Calculated properties

Ta₄NbRu₃ (P4/mmm, #123) by DFT (r2SCAN) → absorption of a small sphere in water (400 to 700 nm) 8.4 μm²/μm³, absorption of a small sphere in water (700 to 1350 nm) 3.3 μm²/μm³
Mg₂SnGeP₄ (I4̄, #82), p-type carriers by r²SCAN with spin–orbit coupling → Seebeck coefficient at 900 K (doping 1e+18 per cm³) 729 μV/K, Seebeck coefficient at 900 K (doping 1e+19 per cm³) 531 μV/K, Seebeck coefficient at 900 K (doping 1e+20 per cm³) 336 μV/K, Seebeck coefficient at 900 K (doping 1e+21 per cm³) 160 μV/K
Hg₂Pd₃ (C2/m, #12), at the lattice parameters of Hg₂Ag₃ by MACE-MPA-0 (machine-learned potential) (remark: without LO-TO splitting) → highest zone-center phonon 106 cm-1
Ti4GeN2S (P-6m2) by DFT (r2SCAN) → width of hyperbolic range 0.00 eV, mean interband ε2 from 800 to 2500 nm 37
NH₄CsF₂ (Pnma, #62), electron carriers by HSE06 with spin–orbit coupling → Seebeck coefficient at 600 K (doping 1e+18 per cm³) -498 μV/K, Seebeck coefficient at 600 K (doping 1e+19 per cm³) -302 μV/K, Seebeck coefficient at 600 K (doping 1e+20 per cm³) -128 μV/K
geikielite (magnesium titanate), Sr-for-Mg substitution, 1/14 substitution by mBEEF (remark: doubtful: it includes the strain energy of another functional's geometry) → substitution energy 0.9 eV
Pb₁₆Ti₁₅VO₄₈ (I4/mmm, #139) by r²SCANh (remark: the magnetic order is undecided) → magnetic moment 0.0 μB/atom
BaZnAsI (R-3m) by HSE06+D3 (remark: without LO-TO splitting) → highest zone-center phonon 211 cm-1
γ′-Cu₃Al(001)/tetragonal barium titanate (100) interface by r²SCAN+rVV10 (remark: this method failed a lab check: work of separation) → work of separation 1.50 J/m²
Ca₂CoNi₃As₄ (P4̄m2, #115) by DFT (r2SCAN) → resistivity times mean free path along worst axis 32.7 ×10⁻¹⁶ Ω m², spin polarisation of current 23 %
Ba₈MgZn₂ (C2/m, #12) by DFT (r2SCAN) → formation energy 0.0 eV/atom
Zr3Ni2Ga (P4/mmm) by DFT (r2SCAN) → formation energy -0.4 eV/atom